Computed values

Within r²SCAN, ZrNi4Al8 (I4/mmm) is found to have a cell volume V (26 atoms) of 357.2 Å³ and a volume per atom of 13.74 Å³.
TiTa$_{6}$W$_{5}$ (P2/m) was studied in r²SCAN, where its cell volume V equals 202.9 Å³ and its number of formula units Z equals 1.
Within PW91, Cs4PbI6 (R-3c) is found to have a cell volume V (hexagonal axes) of 3589 Å³ and a number of atoms in the cell of 66.
ZnIn$_{2}$TiO$_{6}$ (R3) was studied in LDA+U, where its cell volume V (hexagonal axes) equals 334.5 Å³ and its number of atoms in the cell equals 30.
Ag$_{3}$Bi$_{2}$ (C2/m) was studied in HSE12s, where its cell volume V equals 236.1 Å³ and its number of formula units Z equals 2.
Within MACE-MPA-0 (machine-learned potential), HgZn$_{3}$S$_{3}$Te (Cm) is found to have a cell volume V of 382.9 Å³, a number of formula units Z of 2 and a volume per atom of 23.93 Å³.
AuCu3-type LuPt$_{3}$ was studied in DFT-LDA, where its cell volume V (Z = 1) equals 63.64 Å³.
Within PBE+D3(BJ), HfZrS$_{2}$Se$_{2}$ (Cm) is found to have a cell volume V (12 atoms) of 275.7 Å³.